Computed values

Formula; Symmetry; System; experiment; Functional; Remark; Result
Ag2HgSnS4; I-42m; -; Ag2HgSnS4 (orthorhombic): density 5.774 g/cm³ (calculated from lattice parameters, X-ray); r2SCAN+rVV10; -; "density ρ 5.66 g cm⁻³; ΔE vs. competing phases 21 meV atom⁻¹; E_coh per atom 3.15 eV/atom"
La3Rh4Ga4; C2/m; -; -; r²SCAN; -; "nearest-neighbour Rh–Ga distance 2.49 Å; nearest-neighbour La–Rh distance 3.00 Å"
In2AlAs3; Imm2; -; -; PET-OMat-S+D3(BJ) (machine-learned potential); -; mean atomic volume 26.4 A^3/atom
HfNbAu; P4/nmm; -; -; r²SCAN; -; average interband dielectric loss factor ε″ over the 800–2500 nm band 25
Rb2AcTa2O7; I4/mmm; -; -; r²SCAN; -; "EFG V_zz (Rb) 2.47 ×10²¹ V/m²; EFG asymmetry parameter η at the Rb site 0.00; magnitude of the Rb quadrupole coupling constant 7.99 MHz; maximum rubidium nuclear quadrupole resonance (NQR) frequency 3.99 MHz; EFG V_zz (Ac) -1.02 ×10²¹ V/m²; EFG asymmetry parameter η at the Ac site 0.00"
MgPtPdAl; F-43m; -; -; HSEsol; -; lowest optical-branch frequency at the BZ center (negative for an imaginary mode) 112.8 cm^-1
HfZrPt4Al2; P-6m2; -; -; r²SCAN; metallic, and in good metals electrons carry most of the heat; "bulk/shear modulus ratio 2.58; longitudinal speed of sound 4.70 km s⁻¹; shear wave velocity 2.38 km s⁻¹; mean sound speed 2.66 km s⁻¹; Debye temperature θ_D 308 K; glass limit of κ_lat 0.79 W/m-K"
Rb3K2PuO6; C2/m; -; -; r2SCAN+U; -; "formation energy relative to the convex hull 0.0 meV atom⁻¹; density ρ 4.90 g cm⁻³"
Fm-3m TiN(100) on P42/nmc Zn3P2(001); -; -; -; r2SCAN+rVV10 with HSE06 band edges; this method failed a lab check: a barrier's change between two metals on one substrate; "n-SBH 1.04 eV; p-SBH 0.126 eV"
In3AlSb4; P-43m; Sb on Al's site, in the growth that favours it most; -; r2SCAN+rVV10 with HSE06 band edges; -; formation energy for E_F in the middle of the band gap 1.27 eV
K2MnAuBr6; I4/m; -; -; r2SCAN+U+rVV10 shifted to the HSE06 gap; -; "calculated absorption threshold measured from the band-gap energy 0.19 eV; direct optical absorption onset E_onset at 10 μm⁻¹ 1.52 eV; direct absorption coefficient at 589 nm 22 per μm; ideal solar cell efficiency for a 0.5 μm thick absorber with direct absorption only 25.3 %"
BaSr2As2; P-3m1; Sr_i defect; -; r2SCAN+rVV10 with HSE06 band edges; further charges may be stable; "trap level E_t − E_v (2+/+) 1.84 eV; trap depth E_c − E_t (2+/+) 0.18 eV; trap level E_t − E_v (+/0) 1.98 eV; trap depth E_c − E_t (+/0) 0.04 eV"
ordered Ta0.5Nb0.5; Pm-3m; -; -; r²SCAN; -; "ratio of absorption cross-section to particle volume for a small sphere suspended in water at wavelengths of 400 to 700 nm 16 μm²/μm³; ratio of absorption cross-section to particle volume for a small sphere suspended in water at wavelengths of 700 to 1350 nm 4.3 μm²/μm³"
tetragonal KBH4; -; -; KBH4 (cubic, Fm-3m): formation enthalpy -227 kJ/mol; r2SCAN0; -; E_form -0.46 eV/atom
Ca6CuIn3; P21/m; -; -; r²SCAN; -; "EFG V_zz (Cu) 1.79 ×10²¹ V/m²; EFG asymmetry parameter η at the Cu site 0.13; magnitude of the Cu quadrupole coupling constant 9.51 MHz; maximum copper nuclear quadrupole resonance (NQR) frequency 4.77 MHz"
Sr2SnPbH12; R-3; -; -; SevenNet-l3i5 (machine-learned potential); -; mean atomic volume 12.4 A^3/atom
BiAlSe3; Ama2; -; -; r2SCAN+rVV10 and r2SCAN; -; "Raman shift of the strongest line 179 cm^-1; area % of the strongest Raman peak 30; scattering efficiency of the most intense Raman band 3700 ×10⁻⁹ per cm per sr; total Raman scattering efficiency 12000 ×10⁻⁹ per cm per sr; average ion-clamped dielectric constant 7.56"
La4GdSe5; R-3m; -; -; r2SCAN+rVV10; -; "mean Bader basin volume V_Bader of La 23.4 Å3; mean Bader basin volume V_Bader of Gd 18.7 Å3; mean Bader basin volume V_Bader of Se 32.2 Å3"
V3Zn; Cmmm; -; -; r²SCAN; -; "elastic modulus c11 161 GPa; elastic modulus c12 138 GPa; elastic modulus c22 226 GPa; elastic modulus c23 88.5 GPa; elastic modulus c33 226 GPa"
LaAl; Cmcm; (100) surface; -; r2SCAN+rVV10; -; specific surface energy 1.20 J/m2
MgAl10O16; R3m; -0.8% uniaxial strain along [1-100]; -; GGA-PBEsol; -; mean atomic volume 9.3 A^3/atom
RuSe2; Pnnm; -; -; r²SCAN; -; "electron effective mass along [100] 0.45 mₑ; electron effective mass along the c axis 0.46 mₑ; electron effective mass along b 1.6 mₑ"
MgHf2ZrRh4; R-3m; -; -; r²SCAN; elastically unstable; "elastic modulus c11 229 GPa; elastic modulus c12 159 GPa; elastic modulus c13 127 GPa; elastic modulus c33 264 GPa; elastic modulus c44 3.4 GPa; elastic modulus c14 -36.6 GPa"
TiNb3Ga2C2; P3m1; -; -; r²SCAN; -; "free-carrier plasma energy without interband screening 3.50 eV; lowest bare plasma energy over all polarisations 2.28 eV; energy of the lowest plasmon mode 19.49 eV; solar absorptance α_s (opaque) 47 %; fraction of daylight transmitted by a 10-nm-thick film 24 %; bandwidth of hyperbolic dispersion 0.00 eV"